Ag<sub>3</sub>Ni<sub>2</sub>O<sub>4</sub> [P6<sub>3</sub>/mmc]; r2SCAN; volume magnetization μ<sub>0M</sub>: 0.22 T; spin polarization P at the Fermi energy: 90 %